DFT results

Q: What does r2SCAN+U give for brownmillerite Mn2Sr2O5 in Ima2?
A: The electron effective mass is 1.60 m0.

Q: What does r2SCAN + spin-orbit coupling give for CuMgF6 in P312?
A: The m_orb(Cu) for M ∥ [−0.64 0 1] is 0.020 μ_B and the orbital moment μL of Cu with magnetisation parallel to [120] is 0.019 μ_B.

Task: estimate the DFT (r2SCAN) result for Cu3Ca2Si in P6_3/mmc.
Answer: abs. cross section per particle volume (small sphere in water, 400–700 nm) 18 μm²/μm³ and abs. cross section per particle volume (small sphere in water, 700–1350 nm) 5.7 μm²/μm³

Task: estimate the DFT (r2SCAN) result for BaMg(CO3)2 (barium magnesium carbonate) in R-3m.
Answer: in-plane (ab) electron effective mass 1.1 m0 and electron effective mass along the c axis 0.68 m0

Task: estimate the hybrid DFT (HSE06) result for Al2Pt3La in P6/mmm.
Answer: calculated band-gap energy 0.00 eV

Task: estimate the DFT (r2SCAN) result for Ni9Co12Te4 in P4mm.
Answer: mean specific surface energy of the Wulff polyhedron 0.40 J/m2, surface area fraction of the dominant form on the equilibrium crystal shape 82 %, Wulff shape flatness 8.18, elongation of the Wulff shape 1 and sphericity (Wulff construction) 0.49

Task: estimate the r2SCAN+rVV10 result for MnGe6Se8 in R-3.
Answer: ratio of bulk modulus to shear modulus 1.80, longitudinal acoustic velocity 3.07 km s⁻¹, transverse sound velocity 1.73 km s⁻¹, vm 1.93 km s⁻¹, ΘD 197 K and κph,min 0.43 W/(m K)

Q: What does DFT (r2SCAN) give for PtYF7 in P2_1/c?
A: The stiffness coefficient c11 is 102 GPa, the stiffness coefficient c12 is 30.2 GPa, the stiffness coefficient c13 is 49.9 GPa, the stiffness coefficient c22 is 70.0 GPa, the stiffness coefficient c23 is 47.4 GPa and the stiffness coefficient c33 is 106 GPa.

Q: What does DFT (r2SCAN) give for ordered NaBeP0.5As0.5 in P-6m2?
A: The unit-cell edge length a is 3.747 Å, the lattice constant c is 8.794 Å, the mass per unit volume is 2.639 g/cm³ and the average nearest-neighbor distance ⟨dNN⟩ is 2.462 Å.

Task: estimate the DFT-PBEsol result for Mn3Cu in Pmmn (remark: doubtful).
Answer: net magnetic moment μ 0.22 μ_B/atom

Q: What does DFT-PBEsol give for GaBiV2O8 in P-1?
A: The calculated band-gap energy is 1.82 eV.

Q: What does r2SCAN+rVV10 give for CsSmZnTe3 in Cmcm?
A: The bulk modulus B0 is 22 GPa.

Q: What does r2SCAN+rVV10 give for Sn2SrO3 in Pcca (remark: elastically unstable)?
A: The stiffness coefficient c11 is 92.4 GPa, the stiffness coefficient c12 is 6.0 GPa, the stiffness coefficient c13 is 31.6 GPa, the stiffness coefficient c22 is 18.4 GPa, the stiffness coefficient c23 is 5.5 GPa and the stiffness coefficient c33 is 46.9 GPa.

Q: What does DFT (r2SCAN) give for the 193Ir Mössbauer spectrum of Mg2IrZn6 in P42/mnm?
A: The Ir Mössbauer isomer shift with respect to iridium metal is -0.44 mm/s.

Q: What does hybrid DFT (HSE06) give for a defect pair of N-site C and N-site C in wurtzite aluminum nitride (remark: C_N–C_N(+4) may not be converged; shallow levels aren't counted)?
A: The max. stable charge state is 4 e.

Task: estimate the r2SCAN+rVV10 result for the Pt6Si5(001) [P2_1/m]/GaS(0001) [P6_3/mmc] interface.
Answer: shortest interfacial contact distance 2.35 Å and interface dipole Δ 1.06 eV

Task: estimate the DFT (r2SCAN) result for In3Ag2Sc3 in P-62m.
Answer: electronic density of states at the Fermi level N(EF) 0.56 per eV per atom

Q: What does r2SCAN+U give for InNiTeO6 in P4_2nm?
A: The mean atomic volume is 11.4 Å3/atom.

Task: estimate the r2SCAN + spin-orbit coupling result for SnAg2BaSe2S2 in C2 (remark: The undoped crystal's own electrons and holes change the coefficient by 10 μV/K or more up to 10¹⁸ per cm³ at 900 K, and the second set's often at heavier doping and lower temperature too. Those values hang on the gap, and on giving electrons and holes the same relaxation time. r2SCAN usually makes a gap too narrow. HSE06 gives these bands a gap of 1.14 eV).
Answer: undoped Seebeck coefficient at 300 K -208 μV K⁻¹, undoped Seebeck coefficient at 600 K -98 μV K⁻¹ and undoped Seebeck coefficient at 900 K -40 μV K⁻¹

Q: What does DFT (r2SCAN) give for RuSb2O6 in P4_2/mnm?
A: The bulk modulus B0 is 190 GPa.

Task: estimate the DFT (r2SCAN) result for YW3B4 in Pmm2 (remark: metallic, and in good metals electrons carry most of the heat).
Answer: ratio of bulk modulus to shear modulus 1.47, longitudinal acoustic velocity 6.05 km s⁻¹, transverse sound velocity 3.61 km s⁻¹, vm 4.00 km s⁻¹, ΘD 523 K and κph,min 1.4 W/(m K)

Q: What does HSE06 + spin-orbit coupling give for free carriers (electrons) in BiCsO2 in C2/c?
A: The maximum power factor divided by relaxation time at 300 K is 10 ×10¹⁰ W/(m K² s), the maximum power factor divided by relaxation time at 600 K is 26 ×10¹⁰ W/(m K² s) and the maximum power factor divided by relaxation time at 900 K is 38 ×10¹⁰ W/(m K² s).

Task: estimate the Boltzmann equation in r2SCAN, with In's mass set to 69.7 result for ZnIn2SnP4 in I-42m (temperature: 300, mass of: In, mass: 69.7).
Answer: off-diagonal share of the phonon thermal conductivity at 300 K from r2SCAN Boltzmann transport with one atomic species assigned a different mass 0.24 %, r2SCAN BTE 4ph share of heat-carrying phonon scattering at T = 300 K with mass substitution on one element 17.6 %, mean free path Λ50 at which the normalized cumulative κ_lat reaches 0.5 (r²SCAN BTE, one element's mass modified, T = 300 K) 461.9 nm, κL along a at 300 K (BTE, r2SCAN, one element's mass modified) 38.24 W/(m K), κl,b (300 K, BTE, r2SCAN, mass substitution on one element) 38.24 W/(m K) and lattice thermal conductivity along the c axis at 300 K (BTE, r2SCAN, one element's mass modified) 38.92 W/(m K)

Task: estimate the r2SCAN+rVV10 result for AlCd2LiTe4 in Pmn2_1.
Answer: mass per unit volume 4.97 g/cm³, ΔE vs. competing phases 1 meV per atom and cohesive energy Ec 2.93 eV/atom